Computed values

Mn2Si5 (space group P4/mmm) was studied in GGA-PBE, where its volume of the unit cell (14 atoms) equals 190.2 Å³.

Within GGA-PBEsol, PdAuAgSn2 (space group P3m1) is found to have a unit cell volume of 100.5 Å³ and a number of formula units Z of 1.

Within GGA-PBEsol, TiRhCoSn (space group F-43m) (remark: not the ground state) is found to have a unit cell volume of 234.1 Å³ and a number of formula units Z of 4.

MgIn3 (space group I4/mmm) was studied in r²SCAN, where its unit cell volume equals 194.7 Å³, its number of atoms in the cell equals 8 and its volume per atom equals 24.34 Å³.

Within r2SCAN+rVV10, Sr12Bi4PN3 (space group Im-3m) is found to have a unit cell volume (Z = 2) of 1210 Å³.

Within r2SCAN+rVV10, TlSnAsSe3 (space group P21/m) is found to have a cell volume of 315.4 Å³ and a number of formula units Z of 2.

Within GGA-PBEsol, InLi3O2 (space group Cmme) is found to have a volume of the unit cell of 331.6 Å³ and a number of atoms in the cell of 24.

Within MACE-MPA-0 (machine-learned potential), SnHfO4 (space group Cmmm) is found to have a conventional cell volume of 152.3 Å³ and a number of formula units Z of 2.

PtCu3 (space group Pm-3m) was studied in EAM (force field), where its unit-cell volume (4 atoms) equals 47.19 Å³ and its volume per atom equals 11.80 Å³.

LaB2 (space group Fmmm) was studied in r²SCAN, where its cell volume (Z = 4) equals 232.3 Å³.

beta-Fe2O(PO4) was studied in HSE, where its cell volume V (Z = 4) equals 358.4 Å³ and its volume per atom equals 11.20 Å³.

Within GGA-PBE, HfNi2Si2 (space group I4/mmm) is found to have a unit cell volume of 136.5 Å³ and a number of formula units Z of 2.

Within PET-OMAD-S (machine-learned potential), TaTi2Ru3 (space group P4/mmm) is found to have a unit-cell volume (Z = 1) of 87.49 Å³.

SnGeSi4O12 (space group C222) was studied in SevenNet-0 (machine-learned potential), where its cell volume V (Z = 2) equals 565.0 Å³.

Within GGA-PBE, TlPd2S3 (space group P-3m1) is found to have a conventional cell volume (12 atoms) of 272.4 Å³ and a volume per atom of 22.70 Å³.

CoNi2Se4 (space group C2/m) was studied in r²SCAN, where its conventional cell volume equals 227.8 Å³ and its number of atoms in the cell equals 14.